Calculated properties

Q: What does WC give for tetragonal CuAuPtFe [No. 119] (remark: another spin order may be lower)?
A: The net magnetic moment is 3.59 μB/formula unit.

Q: What does DFT-HSE06 give for TiWS2Te2 [P-6m2]?
A: The net magnetic moment is 0.06 μB per formula unit.

Q: What does r2SCANh give for orthorhombic Pt35GeS36 [No. 25]?
A: The magnetic moment per formula unit is 0.00 μB.

Q: What does DFT-HSE06 give for Ru2CoCu [R-3m] (remark: doubtful; another spin order may be lower)?
A: The net moment is 4.49 μB/formula unit.

Q: What does DFT-PBE give for EuTe2 [Pnma]?
A: The net moment per formula unit is 0.00 μB.

Q: What does DFT-r2SCAN give for orthorhombic OsHfSi [No. 46]?
A: The total magnetic moment is 0.00 μB/formula unit.

Task: estimate the DFT-HSE06 result for Hf2FeIn [P4/mmm].
Answer: total magnetic moment per formula unit 0.86 μB

Task: estimate the DFT-r2SCAN result for PaCF [R-3m].
Answer: total magnetic moment 0.00 μB/formula unit

Task: estimate the WC result for cubic FeTe [No. 225] (remark: not the ground state).
Answer: net magnetic moment 2.78 μB per formula unit

Q: What does PW91 give for tetragonal Sn4AuGd2 [No. 115] (remark: another spin order may be lower)?
A: The net moment is 14.26 μB per formula unit.

Q: What does DFT-r2SCAN give for rhombohedral Ti2MgLi2N4 [No. 166]?
A: The net magnetic moment is 0.00 μB per formula unit.

Task: estimate the optB88-vdW result for GaVS2Se2 [P-6m2] (remark: another spin order may be lower).
Answer: total magnetic moment 1.35 μB/formula unit